orthorhombic barium calcium gallium oxide (BaCaGa₄O₈) (Imm2, No. 44), Co substitutional on Ga by r2SCAN with HSE06 band edges (remark: further charges may be stable) -> unpaired electrons (charge +1) 5, unpaired electrons (charge 0) 4, unpaired electrons (charge -1) 3
tetragonal Cu₂BeSiS₄ (I4̄2m, No. 121), N substitutional on S by r2SCAN with HSE06 band edges -> unpaired electrons (charge 0) 1, unpaired electrons (charge -1) 0.00
BeGeN2 (I-42d), N vacancy by r2SCAN with HSE06 band edges -> unpaired electrons (charge +1) 0.00, unpaired electrons (charge 0) 1, unpaired electrons (charge -1) 0.00
KLaTe2 (R-3m), K vacancy by r2SCAN+rVV10 with HSE06 band edges (remark: further charges may be stable) -> unpaired electrons (charge 0) 1, unpaired electrons (charge -1) 0.00
low-pressure Mg₃BN₃, Be substitutional on B by r2SCAN with HSE06 band edges (remark: further charges may be stable) -> unpaired electrons (charge 0) 1, unpaired electrons (charge -1) 0.00
scheelite CaWO₄, F substitutional on O by r2SCAN with HSE06 band edges (remark: further charges may be stable) -> unpaired electrons (charge +1) 0.00, unpaired electrons (charge 0) 1
orthorhombic molybdenum oxide (MoO₃) (Pna2₁, No. 33), interstitial Cu by r2SCAN with HSE06 band edges (remark: further charges may be stable) -> unpaired electrons (charge +3) 0.00, unpaired electrons (charge +2) 1, unpaired electrons (charge +1) 0.00
monoclinic C₉H₅CrNO₄ (P2₁/c, No. 14), H monovacancy, site 4e at 0.47 0.16 0.99 by r2SCAN+rVV10 with HSE06 band edges -> unpaired electrons (charge +1) 0.00, unpaired electrons (charge 0) 1, unpaired electrons (charge -1) 0.00
Si2ON2 (Cmc21), interstitial Au by r2SCAN with HSE06 band edges -> unpaired electrons (charge +2) 1, unpaired electrons (charge +1) 0.00, unpaired electrons (charge 0) 1, unpaired electrons (charge -1) 0.00
alpha-BiTaO₄, Ta monovacancy by r2SCAN with HSE06 band edges -> unpaired electrons (charge +2) 1, unpaired electrons (charge +1) 0.00, unpaired electrons (charge 0) 1, unpaired electrons (charge -2) 1, unpaired electrons (charge -3) 0.00
R-Nb₂O₅, Nb self-interstitial by r2SCAN with HSE06 band edges (remark: further charges may be stable) -> unpaired electrons (charge +5) 0.00, unpaired electrons (charge +4) 1, unpaired electrons (charge +3) 0.00, unpaired electrons (charge +1) 0.00
Mg3ZnO4 (Cmmm), interstitial O by r2SCAN with HSE06 band edges -> unpaired electrons (charge +1) 1, unpaired electrons (charge 0) 0.00, unpaired electrons (charge -2) 0.00
YPS (Pnma), S vacancy, site 4c at 0.49 0.25 0.69 by r2SCAN with HSE06 band edges (remark: further charges may be stable) -> unpaired electrons (charge +2) 0.00, unpaired electrons (charge +1) 1
monoclinic Cd₃O₂S (Cc, No. 9), N substitutional on S by r2SCAN with HSE06 band edges (remark: further charges may be stable) -> unpaired electrons (charge 0) 1
orthorhombic gallium vanadium oxide (GaVO₄) (Cmcm, No. 63), Si substitutional on vanadium by r2SCAN with HSE06 band edges -> unpaired electrons (charge +1) 0.00, unpaired electrons (charge 0) 1, unpaired electrons (charge -1) 0.00
orthorhombic Li₂GeO₃ (Cmc2₁, No. 36), Ge self-interstitial by r2SCAN with HSE06 band edges (remark: further charges may be stable) -> unpaired electrons (charge +4) 0.00, unpaired electrons (charge +3) 1, unpaired electrons (charge +2) 0.00, unpaired electrons (charge 0) 0.00
RhSbS3 (Pnma), Sb on S's site, site 4c at 0.5 0.25 0.6 by r2SCAN with HSE06 band edges -> unpaired electrons (charge 0) 1, unpaired electrons (charge -1) 0.00
triclinic Sr₂Sc₂(B₂O₅)(BO₃)₂ (P1̄, No. 2), Sr monovacancy by r2SCAN with HSE06 band edges (remark: further charges may be stable) -> unpaired electrons (charge -1) 1, unpaired electrons (charge -2) 0.00
kiddcreekite Cu₆SnWS₈, W antisite on the Sn site by r2SCAN with HSE06 band edges (remark: further charges may be stable) -> unpaired electrons (charge +2) 0.00, unpaired electrons (charge +1) 1, unpaired electrons (charge 0) 2
monoclinic bismuth scandium sulfide (BiScS₃) (P2₁/m, No. 11), Bi antisite on the Sc site by r2SCAN+rVV10 with HSE06 band edges (remark: further charges may be stable) -> unpaired electrons (charge +1) 1, unpaired electrons (charge 0) 0.00